Simulation summary

| formula | space group | theory | magnetic moment [μB per formula unit] |
|---|---|---|---|
| monoclinic Ge₅F₁₂ | P2₁/c, #14 | r²SCAN+rVV10 | 0.00 |
| CaPd3B | Pm-3m | r²SCAN | 0.00 |